Compound; Space group; System; Theory; Remark; Defect formation energy with E_F halfway between the VBM and CBM [eV]
Cu4Bi4S9; #62; vacant Cu site, 4c site at fractional coordinates (0.31, 0.25, 0.66), growth optimized for forming this defect; r²SCAN with HSE06 band edges; further charges may be stable; 0.10
Ga2Ca3P4; #15; C atom occupying a P lattice site, at (0.15, 0.09, 0.94), Wyckoff 8f, defect E_form minimized over allowed chemical potentials; r²SCAN with HSE06 band edges; -; 1.97
cubic CdSe; #216; N atom occupying a Se lattice site, at the chemical potential limit most favorable to the defect; r²SCAN+rVV10 with HSE06 band edges; further charges may be stable; 3.04
CuGePS; #160; C atom occupying a P lattice site, at the chemical potential limit most favorable to the defect; r²SCAN with HSE06 band edges; -; 1.95
AgLa3SiSe7; #173; vacant La site, at the chemical potential limit most favorable to the defect; r²SCAN with HSE06 band edges; further charges may be stable; 1.03
SbO2F; #9; S atom occupying a F lattice site, Δμ from equilibrium with the host's decomposition products; r²SCAN with HSE06 band edges; further charges may be stable; 5.61
ordered Sn0.5Ge0.5Te; #160; antisite Ge on the Sn sublattice, at the chemical potential limit most favorable to the defect; r²SCAN+rVV10 with HSE06 band edges; -; 0.01
Nb2SiTe4; #14; vacant Si site, at the chemical potential limit most favorable to the defect; r²SCAN+rVV10 with HSE06 band edges; further charges may be stable; 1.10
SnSr2; #62; Li atom occupying a Sr lattice site, 4c site at fractional coordinates (0.15, 0.25, 0.57), growth optimized for forming this defect; r²SCAN with HSE06 band edges; -; 0.38
Sr3Ba2As4; #14; Sn atom occupying an As lattice site, 4e (0.0, 0.11, 0.61), under optimal growth conditions for forming this defect; r²SCAN+rVV10 with HSE06 band edges; -; 0.36
HgCdO2; R-3m; La on Hg's site, in equilibrium with the phases into which the crystal would decompose; r²SCAN with HSE06 band edges; further charges may be stable; 3.08
ordered W0.5Mo0.5S2; #38; antisite Mo on the W sublattice, at the chemical potential limit most favorable to the defect; r²SCAN+rVV10 with HSE06 band edges; -; -0.03